DFT results

formula; symmetry; case; theory; E_ord (MLIP energies, cells relaxed with the MLIP and not DFT) [meV per atom]
monoclinic Pt2GeP2S; #4; pair: Ge S; a learned potential, in random cells that it relaxed and DFT didn't; 151